Computed values

TeSe₂ in #5 by r2SCAN+rVV10 and r2SCAN -> highest electromechanical coupling k² in the thickness-shear mode 38.3 %, maximum e_31,f 1.35 C m⁻², (e_31,f²/ε)_max 9.3 GPa
Sc2TiO5 in Cmc21 by r2SCAN meta-GGA -> highest electromechanical coupling k² in the thickness-shear mode 0.4 %, maximum e_31,f 0.22 C m⁻², (e_31,f²/ε)_max 0.3 GPa
ZnCd₂Se₃ in #44 by r2SCAN+rVV10 and r2SCAN -> highest electromechanical coupling k² in the thickness-shear mode 1.5 %, maximum e_31,f 0.21 C m⁻², (e_31,f²/ε)_max 0.5 GPa
SnHgRb₂Te₄ in #121 by r2SCAN+rVV10 and r2SCAN -> highest electromechanical coupling k² in the thickness-shear mode 1.9 %, maximum e_31,f 0.16 C m⁻², (e_31,f²/ε)_max 0.27 GPa